Within r2SCAN+rVV10, Mg2V2O7 in P-1 (-0.5% uniaxial strain along [010]) (remark: doubtful) is found to have a harmonic mean of the directional hole effective masses of 2.485 mₑ.
BiBaRb in P4/nmm, no. 129 was studied in MGGAC (remark: doubtful), where its harmonic mean of the directional hole effective masses equals 1.195 mₑ.
Al2Cs2Se3S in Pm, no. 6 was studied in r2SCAN+D4 (remark: doubtful), where its harmonic mean of the directional hole effective masses equals 3.048 mₑ.
LuGaCO in R-3m was studied in GGA-PBEsol, where its harmonic mean of the directional hole effective masses equals 0.289 mₑ, its Voigt–Reuss–Hill shear modulus equals 104.3 GPa, its Young's modulus (Voigt–Reuss–Hill average) equals 258.5 GPa, its elastic constant C11 equals 333.6 GPa and its elastic constant C12 equals 78.70 GPa.